## Co₂AsTe₂ in P6₃/mmc
r²SCAN+rVV10, from the Fermi surface results
direction-averaged plasma frequency: 3.66 eV

## Cu3Zn3In in I4mm
r²SCAN, from the Fermi surface results
direction-averaged plasma frequency: 7.97 eV

## CsNi2Te2 in I4/mmm
r²SCAN, from the Fermi surface results
direction-averaged plasma frequency: 2.99 eV

## Ba₂Ti₅O₉ in P4/mmm
r²SCAN+rVV10, from the Fermi surface results
direction-averaged plasma frequency: 1.35 eV

## AuSi in Cmcm
r²SCAN, from the Fermi surface results
direction-averaged plasma frequency: 1.27 eV

## Zr₂Be₂In in P4/mbm
r²SCAN, from the Fermi surface results
direction-averaged plasma frequency: 3.17 eV

## Zr₅NCl₃ in P3̄m1
r²SCAN, from the Fermi surface results
direction-averaged plasma frequency: 1.65 eV

## ThRu2Al10 in Cmcm
r²SCAN, from the Fermi surface results
direction-averaged plasma frequency: 2.18 eV